First-principles data

Q: What does DFT (LDA) give for Fe2NiB2 in P2/m (remark: another spin order may be lower)?
A: The net magnetic moment is 2.73 μB/formula unit.

Q: What does DFT (r2SCAN) give for Co2NiBe2 in No. 139?
A: The magnetic moment is 2.85 μB/formula unit.